Computed values

| compound | space group | functional | result |
|---|---|---|---|
| Sc2Tc3Ni | R-3m, No. 166 | r²SCAN | volume of the unit cell (hexagonal axes) 287.8 Å³; number of formula units Z 3 |
| Gd2RhAs2 | P63/mmc, No. 194 | r²SCAN | volume of the unit cell 224.6 Å³; number of atoms in the cell 10 |
| HgLi3 | Fm-3m, No. 225 | SevenNet-l3i5 (machine-learned potential) | conventional cell volume (Z = 4) 282.0 Å³; volume per atom 17.63 Å³ |
| Hf15Ga5Sn4 | Cmcm, No. 63 | r²SCAN | unit-cell volume (96 atoms) 1970 Å³; volume per atom 20.52 Å³ |